First-principles data

Compound & Symmetry & Functional & Result \\
\hline
Lu2AgAl3 & R-3m & DFT-r2SCAN & volume of the conventional unit cell (hexagonal axes) 346.9 Å³; number of formula units Z 3 \\
Nb2Cu3 & Immm & HSEsol & volume of the conventional unit cell 139.0 Å³; number of atoms in the cell 10 \\
potassium bisulfide & I4/m & SCAN0 & volume of the conventional unit cell 485.4 Å³; number of atoms in the cell 24; volume per atom 20.23 Å³ \\
Sc3InAl & Cmcm & DFT-r2SCAN & volume of the conventional unit cell 433.8 Å³; number of formula units Z 4; volume per atom 21.69 Å³ \\
WMoSSe3 & P2/m & HSE06+D3 & volume of the conventional unit cell 234.9 Å³; number of formula units Z 2 \\
Ag5In4 & P-1 & r2SCAN+D3(BJ) & volume of the conventional unit cell (Z = 1) 176.0 Å³ \\
Y3ScIn2N6 & Pmmm & DFT-PBEsol & volume of the conventional unit cell 158.9 Å³; number of atoms in the cell 12; volume per atom 13.24 Å³ \\
BiIn3Te2 & P-3m1 & r2SCAN+rVV10 & volume of the conventional unit cell 178.4 Å³; number of atoms in the cell 6; volume per atom 29.73 Å³ \\
Mg3PdO2(BO3)2 & C2/m & DFT-r2SCAN & volume of the conventional unit cell (Z = 2) 270.8 Å³; volume per atom 9.670 Å³ \\
BiAl2Te4 & P4/nnc & DFT-r2SCAN & volume of the conventional unit cell 973.0 Å³; number of atoms in the cell 28 \\
TiWO5 & I4mm & PET-MAD-S 1.6+D3(BJ) (machine-learned potential) & volume of the conventional unit cell (14 atoms) 239.6 Å³ \\
Ra3In2(PO4)4 & P21/c & DFT-HSE06 & volume of the conventional unit cell 741.5 Å³; number of formula units Z 2; volume per atom 14.83 Å³ \\
Hf5O2N5 & C2/m & DFT-r2SCAN & volume of the conventional unit cell (Z = 2) 277.9 Å³ \\
Cu4MnSi2S7 & C2 & DFT-r2SCAN & volume of the conventional unit cell (Z = 2) 502.0 Å³; volume per atom 17.93 Å³ \\
InSbTe3 & Cmc21 & HSE06+D3(BJ) & volume of the conventional unit cell (Z = 4) 604.4 Å³ \\
B32 NaIn & - & DFT-r2SCAN & volume of the conventional unit cell 390.7 Å³; number of atoms in the cell 16 \\
scheelite-type BaWO4 & I41/a & DFT-r2SCAN & volume of the conventional unit cell 403.9 Å³; number of atoms in the cell 24 \\
Cs5AuSb2 & R-3m & DFT-PBE & volume of the conventional unit cell (hexagonal axes, Z = 3) 1141 Å³ \\
Au3Si & Pmm2 & DFT-PBEsol & volume of the conventional unit cell (4 atoms) 67.65 Å³ \\
RhPt3Pd2 & P4/mmm & DFT-r2SCAN & volume of the conventional unit cell (Z = 1) 89.52 Å³ \\
Tm2PdPtAs2 & P-4m2 & PET-OMat-S (machine-learned potential) & volume of the conventional unit cell (6 atoms) 127.5 Å³ \\
Zn2STe & R3m & Stillinger-Weber (force field) & volume of the conventional unit cell (hexagonal axes) 291.4 Å³; number of formula units Z 3 \\
ZnTl2Se4 & P-42m & PET-OMAD-S (machine-learned potential) & volume of the conventional unit cell 192.9 Å³; number of formula units Z 1 \\
lithium hydrogen sulfide & P4/nmm & DFT-r2SCAN & volume of the conventional unit cell 102.7 Å³; number of atoms in the cell 6 \\
Ba2LaVO6 & Cmc21 & DFT-PBEsol & volume of the conventional unit cell 716.0 Å³; number of formula units Z 4 \\
Ag3Pd & Pm-3m & EAM (force field) & volume of the conventional unit cell (4 atoms) 65.37 Å³ \\
magnesium fluorozirconate & P4/mmm & OFR2 & volume of the conventional unit cell 132.1 Å³; number of atoms in the cell 8 \\
MgTa2C3 & Immm & DFT-r2SCAN & volume of the conventional unit cell (Z = 2) 134.4 Å³ \\
LuMnSi2 & Cmcm & DFT-r2SCAN & volume of the conventional unit cell 256.6 Å³; number of formula units Z 4 \\
YSc3In4 & Pmma & DFT-r2SCAN & volume of the conventional unit cell 373.3 Å³; number of formula units Z 2 \\
cuprous nitride & Pm-3m & AM05 & volume of the conventional unit cell (4 atoms) 54.26 Å³ \\
RbAu & Fm-3m & DFT-r2SCAN & volume of the conventional unit cell 337.4 Å³; number of formula units Z 4 \\